cubic TiFeTe (3 3 1) in #216 (spin polarisation off) was studied in r²SCAN (remark: may be polar), where its surface energy σ equals 1.77 J/m².